r2SCAN meta-GGA predicts that PdAsS (Pca21, no. 29) has an average QTAIM charge of Pd of 0.15 e, an average QTAIM charge of As of 0.39 e and an average QTAIM charge of S of -0.55 e. r2SCAN meta-GGA gives the Mössbauer hyperfine parameters of 121Sb in Ba2Pt4ZnSb3 (P-4m2, no. 115) a mean isomer shift δ with respect to InSb of 1.19 mm/s. r²SCAN+rVV10 shifted to the HSE06 gap predicts that Tl2BiInBr6 (R3, no. 146) has a long-wavelength refractive index of 2.31, a high-frequency dielectric constant ε∞ of 5.32, an optical constant n at 589 nm of 2.53, a Δn (long-wavelength limit) of 0.070, an optical birefringence at 589 nm of 0.076 and an E_onset (direct absorption, α = 1/μm) of 2.67 eV. r²SCAN with HSE06 band edges predicts that H_i in Zn2GeSiN4 (P21, no. 4) (at the defect's most favorable μ limit) has an energy of defect formation with the Fermi level at the gap centre of 1.50 eV. r²SCAN+rVV10 gives La2AgInSe5 (Cmc21, no. 36) a ΔE(VB1–VB2) of 0.01 eV. r²SCAN+rVV10 with HSE06 band edges predicts that a rhodium(110) [Fm-3m]/strontium pyroborate (001) [P21/c] Schottky contact (remark: this method failed a lab check: a barrier's change between two metals on one substrate) has a Schottky barrier to the conduction band of 2.49 eV and a Schottky barrier to the valence band of 3.68 eV. r2SCAN meta-GGA gives YAu2GaAl (P4/nmm, no. 129) a modulus of rigidity of 34.3 GPa, a modulus of elasticity of 93.5 GPa, a ν of 0.36, a mass per unit volume of 9.86 g/cm3, a modulus of hydrostatic compression of 112 GPa and an AU of 0.31. r2SCAN meta-GGA predicts that CsK5O (C2/c, no. 15) has an absolute value of eQV_zz/h at the oxygen nucleus of 0.646 MHz and a max. NQR freq. (O) of 0.191 MHz. r²SCAN+rVV10 predicts that the (0001) face of CaAl2Si2-type BaMg2As2 (outermost layer half a layer of Ba, subsurface As) (remark: The ionisation energy lies outside the usual range, so it may be wrong) has an outward shift δz of outer Ba atoms with respect to mid-slab of -0.43 Å. r²SCAN+U gives Mg2CrWO6 (P1, no. 1) a cv at 298 K of 0.483 J g⁻¹ K⁻¹. GGA-PBEsol predicts that CdHfZn (I4mm, no. 107) has a ⟨ρλ⟩ (orientational average) of 11.49 10⁻¹⁶ Ω m², a (ρλ)_ab of 8.948 10⁻¹⁶ Ω m², a product of resistivity and electron mean free path along the c direction of 26.67 10⁻¹⁶ Ω m², a Voigt-Reuss-Hill Poisson ratio ν_VRH of 0.298, an aggregate compressional wave velocity VP of 3.870 km s⁻¹ and an aggregate shear-wave velocity VS of 2.076 km s⁻¹. GGA-PBEsol gives AlGaO2 (Imm2, no. 44) a static dielectric constant ε0 of 10.8.